HSE06 hybrid DFT run on (11-20)-oriented 2H-AgFeO2 surface in P6_3/mmc, No. 194, terminated by half a plane of AgFeO2 over AgFeO2, from the bulk band edges finished: valence band maximum below the vacuum level = 5.88 eV
r²SCAN+rVV10 run on (010)-oriented K2MnP2S6 surface in P2_1/c, No. 14, terminated by K over S, from the bulk band edges finished: valence band maximum below the vacuum level = 4.48 eV
r2SCAN meta-GGA run on (010)-oriented Mg14CdZnO16 surface in Pmmm, No. 47, terminated by Mg3CdO4 over Mg4O4, from the bulk band edges finished: valence band maximum below the vacuum level = 3.65 eV
HSE06 hybrid DFT run on (0001)-oriented K3YV2O8 surface in P-3m1, No. 164, terminated by half a plane of K over O, from the bulk band edges finished: valence band maximum below the vacuum level = 7.12 eV